Crystal, Symmetry, Theory, Result
Ba2TiO4, C2/m, PBE, net magnetization 0.00 μB per atom
Mo2O6·H2O, P21, r2SCAN, optical permittivity ε_opt 4.07